Calculated properties

molybdenum(VI) oxide in Pc, holes in the valence band by r²SCAN+SOC => peak thermoelectric power factor per relaxation time at 300 K 16 ×10¹⁰ W/(m K² s), peak thermoelectric power factor per relaxation time at 600 K 41 ×10¹⁰ W/(m K² s), peak thermoelectric power factor per relaxation time at 900 K 51 ×10¹⁰ W/(m K² s)
Ag2SrSeS in I4cm by r²SCAN+rVV10 => ρ_calc 5.47 g/cm³
SrRbCsTe2O8 in R3m by HSE06+BSE => ground-state direct-exciton binding energy 1.739 eV, energy of the first bright exciton 3.621 eV, real part of the complex refractive index at 589 nm with excitonic effects 1.829
NiWF6 in R-3 by HSE06 => frequency of the lowest Γ-point optical mode (negative values denote imaginary frequencies) 96.73 1/cm
ordered Ta1.5Nb0.5CN in P-6m2, (11-20) face, film 7.4 angstroms in thickness by N12 => workfunction 3.93 eV
Ca4LaTe5 in I4/mmm by r²SCAN+rVV10 => shortest Ca–Te bond length 3.16 angstrom, shortest La–Te bond length 3.18 angstrom
IrRu5Ti6 in Immm by r²SCAN (remark: metallic, and in good metals electrons carry most of the heat) => bulk-to-shear modulus ratio 1.96, longitudinal wave speed c_L 6.46 km/s, transverse sound velocity 3.56 km/s, v_m 3.97 km/s, Debye temperature θ_D 485 K, minimum lattice thermal conductivity κ_min 1.3 W/m·K
ScMgGdO4 in Pnma by r²SCAN (remark: the magnetic order is undecided) => site magnetic moment (max.) 6.87 μB, magnetisation μ_0M 0.00 T, ferromagnetic stabilization energy relative to the lowest competing magnetic order 0.0 meV per magnetic atom